When CsTlGeO4 (space group P21/m) is calculated with r2SCAN meta-GGA, the electron effective mass at 3° from c* is 0.82 m_0 and the effective electron mass m*_e (⊥ to that direction) is 0.37 m_0.

We ran r2SCAN+rVV10 on glassy La$_{0.4}$Zr$_{0.32}$Hf$_{0.28}$O$_x$N$_y$ (N/(N+O) = 0.22) (remark: a learned potential made the glass) and found that its dens. is 6.747 g/cm3, its Young's modulus (Y) is 100.532 GPa, its average coordination number of the cations is 6.075, its average nearest-neighbor bond length is 2.280 angstrom and its formation energy relative to the pure elements is -3.229 eV/atom.

We ran r2SCAN+rVV10 on CuAl2(101) [I4/mcm] grown on Ca2Ge(100) [Pnma] (remark: this method failed a lab check: work of separation) and found that its work of separation is 1.36 J m-2.

We ran MACE-MPA-0 (machine-learned potential) on ordered Sr0.5Ca0.5Sc2O4 (space group F-43m) and found that its heat of formation is -3.5 eV/atom.

We ran r2SCAN meta-GGA on the 99Ru Mössbauer spectrum of TaNiRuRh (space group Pmmm) and found that its Ru Mössbauer isomer shift with respect to ruthenium metal is -0.03 mm/s, its nuclear quadrupole coupling constant of ruthenium is -0.37 mm/s, its V_zz(Ru) is -4.76 ×10²¹ V/m² and its EFG asymmetry parameter η at the Ru site is 0.96.

We ran r2SCAN+rVV10 on ScSi(010) [Cmcm] grown on Ga2O3(100) [C2/m] (remark: this method failed a lab check: work of separation) and found that its work of separation is 1.26 J m-2.

When ScCrPt4Ga2 (space group P4/mmm) is calculated with r2SCAN meta-GGA, the mean net atomic charge of Sc from Bader analysis is 1.64 e, the mean net atomic charge of Cr from Bader analysis is 1.01 e, the mean net atomic charge of Pt from Bader analysis is -0.95 e and the mean net atomic charge of Ga from Bader analysis is 0.57 e.

We ran r2SCAN meta-GGA on the (100) surface of Y2Pd (space group Pnma) (ending in Y over Y and Pd) and found that its outward shift δz of outer Y atoms with respect to mid-slab is -0.28 angstrom.

When Sr3BiRhO6 (space group R-3c) is calculated with r2SCAN meta-GGA, the wavenumber of the most intense infrared band is 451 1/cm, the maximum IR mode intensity is 1632 km/mol, the ΣI_IR is 7361 km/mol and the largest ω_LO among the polar modes is 560 1/cm.

We ran r2SCAN meta-GGA on Sr3Al5 (space group P63/mmc) and found that its compression modulus is 43 GPa.

When ordered Hg0.2Zn0.4Cd0.4S0.2Te0.8 (space group P1) (P1 atomic arrangement with 50% mixed pairs) is calculated with r2SCAN meta-GGA, the atomic volume is 30 A^3/atom.

We ran r2SCAN+rVV10 with HSE06 band edges on GaAs(111)B [F-43m] on a TlSbTe2(0001) [R-3m] substrate and found that its VBO (GaAs − TlSbTe2) is -0.0362 eV and its CBO (GaAs − TlSbTe2) is 1.16 eV.